Calculated properties

We ran r2SCAN+rVV10 on trigonal Sr2Ca5Zn2As2Se6 [#156] and found that its unit cell volume (Z = 1) is 436.2 Å³.
We ran r2SCAN+rVV10 on Cd2SnS4 [Imma] and found that its unit-cell volume (28 atoms) is 644.6 Å³.
We ran DFT (r2SCAN) on CrN [I4/mmm] and found that its unit cell volume (Z = 2) is 35.97 Å³ and its volume per atom is 8.992 Å³.
When tetragonal BaRuGe [#129] is calculated with r2SCAN+rVV10, the unit cell volume is 151.5 Å³ and the number of atoms in the cell is 6.
When LaPdGaSi [R3m] is calculated with PET-OMAD-S (machine-learned potential), the volume of the unit cell (hexagonal axes, 12 atoms) is 238.9 Å³ and the volume per atom is 19.91 Å³.
We ran MACE-MPA-0 (machine-learned potential) on cubic ZrRuCoIn [#216] and found that its unit cell volume is 262.3 Å³, its number of formula units Z is 4 and its volume per atom is 16.39 Å³.
When cubic Ti [#229] is calculated with DFT (LDA), the cell volume (2 atoms) is 31.66 Å³ and the volume per atom is 15.83 Å³.
We ran EAM (force field) on rhombohedral Ti3W2 [#166] and found that its unit-cell volume (hexagonal axes) is 254.6 Å³ and its number of atoms in the cell is 15.
We ran r2SCAN+rVV10 on hexagonal LiBaAs [#187] and found that its cell volume is 80.37 Å³, its number of formula units Z is 1 and its volume per atom is 26.79 Å³.
We ran DFT (r2SCAN) on monoclinic Mo2SbS2 [#11] and found that its unit cell volume (10 atoms) is 192.0 Å³.
We ran DFT-PBEsol on hexagonal Hf3W3Ge2Si [#189] and found that its volume of the conventional unit cell (Z = 1) is 148.5 Å³.
We ran hybrid DFT (HSE06) on orthorhombic Cu2In4SbPTe4 [#21] and found that its unit-cell volume is 730.2 Å³, its number of atoms in the cell is 24 and its volume per atom is 30.42 Å³.
When orthorhombic In3B2As5 [#44] is calculated with MS0, the cell volume (20 atoms) is 431.9 Å³ and the volume per atom is 21.59 Å³.
When orthorhombic WMn2InB4 [#47] is calculated with PET-OMat-S (machine-learned potential), the conventional cell volume is 80.61 Å³ and the number of formula units Z is 1.
We ran HSEsol on monoclinic VCr [#15] and found that its unit cell volume is 93.53 Å³ and its number of atoms in the cell is 8.
When orthorhombic AuCuS [#63] is calculated with DFT-PBEsol, the cell volume V is 214.7 Å³ and the number of atoms in the cell is 12.